DFT results

Within r2SCAN+U, the silver iron fluoride AgFeF5 in C2/c is found to have an elastic stiffness constant C11 of 127 GPa, an elastic stiffness constant C12 of -28.5 GPa, an elastic stiffness constant C13 of 35.6 GPa, an elastic stiffness constant C22 of 112 GPa, an elastic stiffness constant C23 of -36.7 GPa and an elastic stiffness constant C33 of 103 GPa.
intermetallic Hf3NbFe2 in P4/mmm was studied in r2SCAN+SOC, where its orbital moment of Fe for c-axis magnetisation equals 0.018 μ_B.
NbSbO4 in Cm was studied in r2SCAN meta-GGA, where its mean Bader charge on niobium atoms equals 2.84 e, its mean Bader charge on antimony atoms equals 2.02 e and its mean Bader charge on oxygen atoms equals -1.21 e.
the sodium vanadium oxide NaV4O8 in Cm was studied in r2SCAN+U, where its volume equals 11.1 Å^3/atom.
intermetallic HoCoGa5 in P4/mmm was studied in r2SCAN meta-GGA (remark: 4f levels left out), where its theoretical energy gap equals 0.00 eV.
Li2MgSiS4 in I-4 (+2% (001) biaxial strain) was studied in rMGGAC, where its theoretical smallest valence-to-conduction band gap at the same k-point equals 4.493 eV.
In2TeS2 in I41md (at 300 K) was studied in r2SCAN+rVV10, where its frequency at 50% cumulative lattice thermal conductivity for 100 nm grains equals 33 cm⁻¹ and its frequency at 90% cumulative lattice thermal conductivity for 100 nm grains equals 129 cm⁻¹.
Holes in Au2SbS2 in C2/m was studied in HSE06+SOC, where its thermoelectric power (TEP) at 300 K with doping of 1e+18 per cubic centimetre equals 515 uV/K, its thermoelectric power (TEP) at 300 K with doping of 1e+19 per cubic centimetre equals 324 uV/K, its thermoelectric power (TEP) at 300 K with doping of 1e+20 per cubic centimetre equals 175 uV/K and its thermoelectric power (TEP) at 300 K with doping of 1e+21 per cubic centimetre equals 86 uV/K.
Within r2SCAN meta-GGA, intermetallic TiWCr in I4mm is found to have an EFG tensor eigenvalue V_zz for Ti of -1.14 ×10²¹ V/m², a η of the EFG at Ti of 0.00, a magnitude of the Ti quadrupole coupling constant of 6.81 MHz, a highest Ti NQR frequency of 1.46 MHz, an EFG tensor eigenvalue V_zz for W of 8.16 ×10²¹ V/m² and a η of the EFG at W of 0.00.
Within r2SCAN meta-GGA, SrMgRh in Pnma is found to have a DOS at the Fermi level of 0.44 per eV per atom.
Rb3K4O2I3 in Immm was studied in r2SCAN+rVV10, where its mean Bader charge on rubidium atoms equals 0.77 e, its mean Bader charge on potassium atoms equals 0.80 e, its mean Bader charge on oxygen atoms equals -1.52 e and its mean Bader charge on iodine atoms equals -0.82 e.
Rb4ScNp3Te8 in R-3m was studied in r2SCAN+rVV10, where its width of the fully spin-polarized energy window below the VBM equals 0.80 eV and its absolute difference between majority- and minority-spin CBM energies equals 0.27 eV.
Within r2SCAN+rVV10, Cu(111) on KTaO3(110) (cubic perovskite structure) (remark: this method failed a lab check: a work of adhesion's change between two substrates) is found to have an ideal work of separation of 0.830 J m-2, an adhesion work (no more than twice the surface energy of the metal) of 0.834 J m-2 and a Young contact angle θ_Y of 123 °.
Within r2SCAN meta-GGA, Ca2Pd4GaSb3 in P-4m2 is found to have an absorptive part of the interband relative permittivity at 3 eV of 6.0 and an absorptive part of the interband relative permittivity at 5 eV of 6.4.
Within r2SCAN meta-GGA, the indium gallium sulfide InGa5S6 in Cm is found to have a ΔE_f of -0.75 eV per atom.
Within r2SCAN+rVV10 with HSE06 band edges, a cubic CoSi (110)/cubic C (110) stack (remark: this method failed a lab check: a barrier's change between two metals on one substrate) is found to have an n-type Schottky barrier of 4.28 eV and a p-type Schottky barrier of 1.03 eV.